Simulation summary

Task: estimate the r2SCAN shifted to the HSE06 gap result for La2Ta3O8S2 (space group Pnnm).
Answer: zero-frequency electronic refractive index 2.37, high-frequency relative permittivity 5.61, n(589 nm) 2.53, zero-frequency electronic birefringence Δn(0) 0.253, refractive-index anisotropy at 589 nm 0.447 and direct absorption edge (α = 1 μm⁻¹) 2.05 eV

Task: estimate the PBEsol+SOC result for K2CuIrH6 (space group P-3m1).
Answer: E_form -0.32 eV/atom